Computed values

MoCrSe2S2 (P-6m2) by r2SCAN+rVV10 shifted to the HSE06 gap => ordinary index n_o at 589 nm (E ⊥ c) 4.32, refractive index at 589 nm for light polarized along c 3.55
AlAuS2 (R-3m) by r2SCAN shifted to the HSE06 gap => ordinary index n_o at 589 nm (E ⊥ c) 2.69, refractive index at 589 nm for light polarized along c 2.97
Fe2B2O5 (P-1) by r2SCAN+U shifted to the HSE06 gap => refractive index at 589 nm in a direction 30° from the a axis 1.75, n(589 nm) at 45° from the b axis 1.82, RI at 589 nm (51° from the c axis) 1.85
IrCdNa2Cl8 (P2/m) by r2SCAN+rVV10 shifted to the HSE06 gap => refractive index at 589 nm in a direction 4° from the a axis 1.51, refractive index at 589 nm for light polarized nearly perpendicular to the ab plane 1.73, b-axis refractive index at 589 nm 2.07
GaNiBi2O6 (R3) by r2SCAN+U shifted to the HSE06 gap => ordinary index n_o at 589 nm (E ⊥ c) 2.58, refractive index at 589 nm for light polarized along c 2.36
MgSmNaCl6 (P-31c) by r2SCAN+rVV10 shifted to the HSE06 gap => ordinary index n_o at 589 nm (E ⊥ c) 1.74, refractive index at 589 nm for light polarized along c 1.71
PuSrLi2Br8 (P-1) by r2SCAN+rVV10 shifted to the HSE06 gap => refractive index at 589 nm in a direction 57° from the a axis 1.94, n(589 nm) at 33° from the b axis 2.02, refractive index at 589 nm in a direction 34° from the a axis 2.10
Mn12O7F17 (P1) by r2SCAN+U shifted to the HSE06 gap => n(589 nm) at 41° from the b axis 1.86, refractive index at 589 nm in a direction 22° from the a axis 1.89, RI at 589 nm (48° from the c axis) 2.50
MnAt2 (P-3m1) by r2SCAN+rVV10 shifted to the HSE06 gap => ordinary index n_o at 589 nm (E ⊥ c) 2.51, refractive index at 589 nm for light polarized along c 2.42
Tl3Fr2Cl5 (C2/m) by r2SCAN+rVV10 shifted to the HSE06 gap => b-axis refractive index at 589 nm 1.89, refractive index at 589 nm for light polarized nearly perpendicular to the ab plane 1.93, refractive index at 589 nm in a direction 8° from the a axis 1.94
Na2TbMoO8P (Ibca) by r2SCAN shifted to the HSE06 gap => n_a(589 nm) 1.74, b-axis refractive index at 589 nm 1.79, refractive index at 589 nm for light polarized along c 1.75
K2SnAsH (P21/m) by r2SCAN+rVV10 shifted to the HSE06 gap => RI at 589 nm (46° from the c axis) 2.36, refractive index at 589 nm in a direction 33° from the a axis 2.80, b-axis refractive index at 589 nm 3.48
BiGaTe (Cm) by r2SCAN+rVV10 shifted to the HSE06 gap => RI at 589 nm (26° from the c axis) 3.62, b-axis refractive index at 589 nm 4.58, refractive index at 589 nm in a direction 50° from the a axis 4.98
SnTlAsF6 (P3) by r2SCAN+rVV10 shifted to the HSE06 gap => ordinary index n_o at 589 nm (E ⊥ c) 1.82, refractive index at 589 nm for light polarized along c 1.74
AgK2Fr3Sb2 (R-3m) by r2SCAN+rVV10 shifted to the HSE06 gap => ordinary index n_o at 589 nm (E ⊥ c) 3.56, refractive index at 589 nm for light polarized along c 4.17
ZnBi2Se4 (C2/m) by r2SCAN shifted to the HSE06 gap + spin-orbit coupling => RI at 589 nm (16° from the c axis) 4.49, b-axis refractive index at 589 nm 5.31, refractive index at 589 nm in a direction 10° from the a axis 5.36